First-principles data

We ran r²SCAN on Ni2RhZn2 (C2/m) and found that its number of electrons in occupied 3d states per Ni atom is 9.0, its centre of gravity of the occupied Ni 3d states with respect to the Fermi energy is -1.66 eV, its number of electrons in occupied 4d states per Rh atom is 8.7, its centre of gravity of the occupied Rh 4d states with respect to the Fermi energy is -2.60 eV, its number of electrons in occupied 3d states per Zn atom is 10 and its centre of gravity of the occupied Zn 3d states with respect to the Fermi energy is -7.43 eV. We ran r²SCAN on Ti4AuC2S (P-6m2) and found that its number of electrons in occupied 3d states per Ti atom is 2.8, its centre of gravity of the occupied Ti 3d states with respect to the Fermi energy is -2.74 eV, its number of electrons in occupied 5d states per Au atom is 9.6, its centre of gravity of the occupied Au 5d states with respect to the Fermi energy is -4.72 eV, its number of electrons in occupied 2p states per C atom is 3.4 and its centre of gravity of the occupied C 2p states with respect to the Fermi energy is -3.52 eV. We ran r²SCAN on Mg12In5Bi2 (C2/m, No. 12) and found that its number of electrons in occupied 5s states per In atom is 1.6, its centre of gravity of the occupied In 5s states with respect to the Fermi energy is -5.37 eV, its number of electrons in occupied 5p states per In atom is 3.1, its centre of gravity of the occupied In 5p states with respect to the Fermi energy is -2.54 eV, its number of electrons in occupied 6s states per Bi atom is 1.9 and its centre of gravity of the occupied Bi 6s states with respect to the Fermi energy is -11.20 eV. When MnTeO2 (R-3m) is calculated with r2SCAN+U, the number of electrons in occupied 2p states per O atom is 5.1 and the centre of gravity of the occupied O 2p states with respect to the Fermi energy is -4.04 eV.